First-principles data

According to r²SCAN, CsTeF5 [Pnma] has an entropy of lattice vibrations at 50 K of 49.0 J/(mol K), an entropy of lattice vibrations at 100 K of 102.9 J/(mol K), an entropy of lattice vibrations at 200 K of 182.0 J/(mol K), an entropy of lattice vibrations at 298 K of 239.4 J/(mol K), an entropy of lattice vibrations at 600 K of 352.1 J/(mol K) and an entropy of lattice vibrations at 1000 K of 439.6 J/(mol K). According to r²SCAN, Sr3PtAu [P2_1/c] has a formation energy relative to the convex hull of 16 meV atom⁻¹, a cohesive energy per atom of 3.64 eV/atom, a D(E_F) of 0.51 per eV per atom, a bare Sommerfeld coefficient of 6.05 mJ/(mol K²), a crystallographic density D_x of 6.62 g/cm3 and a formation energy with SOC of -0.714 eV/atom.